DFT results

Q: What does optB88-vdW give for stibnite antimony sulfide?
A: The volume of the conventional unit cell (Z = 4) is 502.4 Å³.

Q: What does SevenNet-l3i5 (machine-learned potential) give for MgZnSSe (No. 156)?
A: The unit cell volume is 281.4 Å³ and the number of formula units Z is 3.